{"compound": "monoclinic VOF2", "space_group": "#9", "method": "Boltzmann equation in the hybrid HSE06", "HSE06 BTE fraction of phonon thermal conductivity arising from intermode tunneling at 300 K [%]": 6.08, "mean fractional phonon linewidth ⟨Γ/ω⟩ at T = 300 K from HSE06 [%]": 2.4}